Simulation summary

## M'-YTaO4, tantalum vacancy, at the allowed chemical potentials that minimize its formation energy
r2SCAN with HSE06 band edges results
ΔH_f (E_F = E_VBM + E_g/2): 4.76 eV

## MgSiF6 (R-3, #148)
r²SCAN results
bulk modulus divided by modulus of rigidity: 0.73
longitudinal sound velocity v_L: 5.47 km/s
v_t: 3.81 km/s
Debye sound velocity v_D: 4.14 km/s
Debye temperature T_D: 550 K
minimum lattice thermal conductivity κ_min: 1.5 W/m·K

## K5V3Br12 (P-62m, #189)
r2SCAN+U+rVV10 results
ΔE_f: -1.56 eV per atom

## PdPtGe (P6_3mc, #186), aluminum-on-germanium substitution, 1 in every 12 substituted
r²SCAN results
electronic DOS in a window of about ±0.4 eV centered on the Fermi energy: 0.322 states/eV per atom

## Ta2PtSe7 (C2/m, #12)
r2SCAN+rVV10 results
average Bader volume per Pt atom: 17.8 Å³
average Bader volume per Ta atom: 12.8 Å³
average Bader volume per Se atom: 25.8 Å³

## Ta3W (Cmmm, #65)
r²SCAN results
Ta 5d PDOS at E_F (states/eV/Ta atom): 0.91
W 5d PDOS at E_F (states/eV/W atom): 0.64

## tetragonal CuInS2(101)/tetragonal CuAlSe2(101) heterojunction
r2SCAN+rVV10 with HSE06 band edges results
remark: not checked against measurements
valence band lineup (CuInS2 measured from CuAlSe2): 0.04 eV
conduction band lineup (CuInS2 measured from CuAlSe2): -1.08 eV

## RbGeI3 (Pm-3m, #221)
HSE06 results
calculated bandgap energy: 0.63 eV

## HfVSi (P4/nmm)
r²SCAN results
average Bader volume per Hf atom: 15.0 Å³
average Bader volume per V atom: 11.7 Å³
average Bader volume per Si atom: 20.8 Å³

## Na4ScNp3S8 (R-3m, #166)
r²SCAN results
principal component of the electric field gradient at the scandium site: 0.144 ×10²¹ V/m²
η_Q(Sc): 0.00
magnitude of e²qQ/h at the Sc site: 0.764 MHz
Sc NQR frequency ν_NQR (highest line): 0.164 MHz

## Ti4Co5Al (P4/mmm, #123)
r²SCAN results
K_0: 164 GPa

## CsScMnI6 (P312, #149)
PBEsol results
average volume per atom: 45.0 Å3/atom

## InGaS3 (Cmc2_1, #36)
r2SCAN+D3(BJ) results
maximum distance from Ga to its first-shell neighbors: 2.329 Å

## Mg5Pt20Zn13Sn2 (C2/m, #12), pair in the middle configuration
r2SCAN+D3(BJ)-ATM results
remark: doubtful
pair interaction energy E_int (negative values indicate attraction): -0.009 eV

## Fe6NiGe (C2/m, #12)
r²SCAN results
average Fe Bader charge: 0.13 e
average Ni Bader charge: -0.39 e
average Ge Bader charge: -0.41 e

## Hf2SnS3Se3 (P3m1, #156), +3% biaxial strain parallel to (0001)
vdW-DF-C09 results
ΔE vs. the undeformed cell: 18.54 meV atom⁻¹
mean in-plane normal stress in the tension-positive convention: 4.114 GPa